Q: What does r²SCAN give for CrNi9Sn2 (P4/mmm)?
A: The energy above the hull (EAH) is 25 meV/atom, the cohesive energy of the solid is 4.39 eV atom⁻¹, the total density of states (TDOS) at EF is 0.67 per eV per atom, the bare electronic specific heat coefficient γ is 19.0 mJ/(mol K²), the ρ is 9.43 g/cm^3 and the formation enthalpy with spin-orbit coupling is -0.064 eV atom⁻¹.

Q: What does PBEsol+DMFT give for Mo2ZnO4 (Fd-3m) (+0.75% uniaxial strain along [110]) (remark: doubtful: the k-mesh, or the interpolation on it, may be too coarse)?
A: The electronic specific heat coefficient is 6.426 mJ/(mol K²).

Q: What does PBEsol+DMFT give for CoNi2B (Cmcm)?
A: The electronic specific heat coefficient is 22.040 mJ/(mol K²).

Task: estimate the PBEsol+DMFT result for MoC (Cmcm) (at 8 GPa).
Answer: electronic specific heat coefficient 2.480 mJ/(mol K²)
Experiment gives MoC (phase not stated) at ambient pressure a Sommerfeld coefficient of 4.4 mJ/(mol K²) (nearly stoichiometric, composition closest to 1:1).

Task: estimate the r²SCAN result for Mn2GaS4 (Fd-3m).
Answer: energy above the hull (EAH) 35 meV/atom, cohesive energy of the solid 3.93 eV atom⁻¹, total density of states (TDOS) at EF 0.33 per eV per atom, bare electronic specific heat coefficient γ 5.39 mJ/(mol K²) and ρ 3.84 g/cm^3

Task: estimate the r²SCAN+rVV10 result for BaLaPdS3 (Cmcm).
Answer: energy above the hull (EAH) 95 meV/atom, cohesive energy of the solid 5.23 eV atom⁻¹, total density of states (TDOS) at EF 0.72 per eV per atom, bare electronic specific heat coefficient γ 10.20 mJ/(mol K²) and ρ 5.29 g/cm^3

Q: What does r²SCAN give for Zr3RuCu2 (P4/mmm)?
A: The energy above the hull (EAH) is 47 meV/atom, the cohesive energy of the solid is 5.50 eV atom⁻¹, the total density of states (TDOS) at EF is 0.61 per eV per atom, the bare electronic specific heat coefficient γ is 8.58 mJ/(mol K²) and the ρ is 8.01 g/cm^3.

Task: estimate the r²SCAN result for CaY3Ga2 (Pmc2_1).
Answer: energy above the hull (EAH) 64 meV/atom, cohesive energy of the solid 3.83 eV atom⁻¹, total density of states (TDOS) at EF 0.47 per eV per atom, bare electronic specific heat coefficient γ 6.66 mJ/(mol K²) and ρ 4.74 g/cm^3

Q: What does r²SCAN give for Li2RhIn (F-43m)?
A: The constant-volume heat capacity (Cv, 50 K) is 23.6 J/(mol K), the constant-volume heat capacity (Cv, 100 K) is 49.6 J/(mol K), the constant-volume heat capacity (Cv, 200 K) is 78.4 J/(mol K), the constant-volume heat capacity (Cv, 298 K) is 88.8 J/(mol K), the constant-volume heat capacity (Cv, 600 K) is 96.8 J/(mol K) and the constant-volume heat capacity (Cv, 1000 K) is 98.8 J/(mol K).

Task: estimate the PBEsol+DMFT result for the MoRuGe (11-20) surface (P-6m2) (10.5 Å film).
Answer: electronic specific heat coefficient 6.411 mJ/(mol K²)

Q: What does r²SCAN give for Ca2Pt4Ge3As (P-4m2)?
A: The energy above the hull (EAH) is 51 meV/atom, the cohesive energy of the solid is 4.96 eV atom⁻¹, the total density of states (TDOS) at EF is 0.41 per eV per atom, the bare electronic specific heat coefficient γ is 9.8 mJ/(mol K²), the ρ is 10.07 g/cm^3 and the formation enthalpy with spin-orbit coupling is -0.797 eV atom⁻¹.

Task: estimate the r²SCAN result for triplite lithium copper fluorosulfate (LiCu(SO4)F).
Answer: vibrational entropy at 50 K 11.2 J/(mol K), vibrational entropy at 100 K 41.6 J/(mol K), vibrational entropy at 200 K 102.4 J/(mol K), vibrational entropy at 298 K 152.8 J/(mol K), vibrational entropy at 600 K 264.8 J/(mol K) and vibrational entropy at 1000 K 358.4 J/(mol K)